{"formula": "Mn1 O6 Sr2 Ti1", "sg": "P4/mmm, no. 123", "xc": "r2SCAN+U", "unit-cell volume (10 atoms) [Å³]": 114.3}
{"formula": "sodium nitride", "sg": "P6/mmm, no. 191", "xc": "SevenNet-l3i5 (machine-learned potential)", "volume of the conventional unit cell (Z = 1) [Å³]": 82.64}
{"formula": "tin disulfide", "sg": "R-3m, no. 166", "xc": "HSE06+D3", "conventional cell volume (hexagonal axes, 9 atoms) [Å³]": 213.2}
{"formula": "selenium dioxide", "sg": "P212121, no. 19", "xc": "LDA", "unit cell volume (Z = 4) [Å³]": 158.0}
{"formula": "VCu3", "sg": "Fm-3m", "xc": "LDA", "conventional cell volume (Z = 4) [Å³]": 181.0, "volume per atom [Å³]": 11.32}
{"formula": "CaOs4Sb12 skutterudite", "xc": "r2SCAN", "conventional cell volume (Z = 2) [Å³]": 822.9, "volume per atom [Å³]": 24.20}
{"formula": "HfSnGe2O8", "sg": "Cmmm", "xc": "PET-OMAD-S (machine-learned potential)", "unit-cell volume [Å³]": 260.5, "number of atoms in the cell": 24}
{"formula": "Al2 Rh1 S6 Sc1", "sg": "R-3, no. 148", "xc": "r2SCAN", "unit cell volume (hexagonal axes) [Å³]": 557.0, "number of formula units Z": 3, "volume per atom [Å³]": 18.57}